Computed values

Cs2IrBr6 [Fm-3m, cubic] by r2SCAN meta-GGA -> E_f -1.2 eV per atom
TaWS4 [Cm, monoclinic] by DFT (PBE) (remark: doubtful: it includes the strain energy of another functional's geometry) -> E_f -1.0 eV per atom
AlB2-type NbB2 [P6/mmm], no spin by r2SCAN meta-GGA -> E_f -0.8 eV per atom; vs measured: NbB2 (hexagonal, P6/mmm): formation enthalpy -246.9 kJ/mol
Mn2CoNi [Pm-3m, cubic] by r2SCAN meta-GGA -> E_f -0.2 eV per atom
RbNaCdSe2 [Pnma, orthorhombic] by r2SCAN+rVV10 -> E_f -1.1 eV per atom
ScTaTcCo [F-43m] by r2SCAN meta-GGA -> E_f -0.3 eV per atom
MoSi2-type Hf2Cu by PET-OMAD-S (machine-learned potential) -> E_f -0.2 eV per atom
double perovskite BaNdMn2O6 by r2SCAN meta-GGA -> E_f -2.8 eV per atom